Calculated properties

When Pb₂HfTiO₆ (P4mm) is calculated with GGA-PBEsol, the volume of the unit cell is 132.8 Å³, the number of atoms in the cell is 10 and the volume per atom is 13.28 Å³.
We ran RPBE on Cd₃HgS₂Se₂ (P3m1) and found that its conventional cell volume is 230.3 Å³ and its number of formula units Z is 1.
When Co₃Pd (Pm3̄m) is calculated with r²SCAN, the conventional cell volume (4 atoms) is 48.00 Å³.
When NaLiGeF₆ (R3) is calculated with r²SCANh, the cell volume V (hexagonal axes, Z = 3) is 313.5 Å³.